Simulation summary

Compound & Symmetry & Method & Result \\
\hline
BiFePaO5 & C2/c & r²SCAN+U & effective mass of holes at 15° to the ab-plane normal 7.6 m_0; effective mass of holes in the b direction 10 m_0; mh* (15° from a) 30 m_0 \\
SrAg2Se2 & R-3m & r2SCAN & valence-band hole effective mass within the ab plane 0.30 m_0; hole eff. mass (c direction) 1.6 m_0 \\
FrBa2Co2F9 & R3m & r²SCAN+U & valence-band hole effective mass within the ab plane 31 m_0 \\
RbBaAsSe4 & P21/m & r²SCAN+rVV10 & effective mass of holes in the b direction 0.27 m_0; mh* (9° from a) 5.8 m_0; effective mass of holes at 9° to the ab-plane normal 12 m_0 \\
B2O3 & R-3c & r²SCAN+rVV10 & valence-band hole effective mass within the ab plane 1.3 m_0 \\
Cs2CuCdBr6 & I4/mmm & r²SCAN+rVV10 & valence-band hole effective mass within the ab plane 0.96 m_0; hole eff. mass (c direction) 1.1 m_0 \\
C10H14N4S2 & P21/c & r²SCAN+rVV10 & hole mass mh at 5 degrees from [10−1] 1.3 m_0; m* of holes at 23° from the normal to (100) 3.3 m_0; effective mass of holes in the b direction 18 m_0 \\
KLiAgPS4 & #82 & r2SCAN & valence-band hole effective mass within the ab plane 1.1 m_0; hole eff. mass (c direction) 0.93 m_0 \\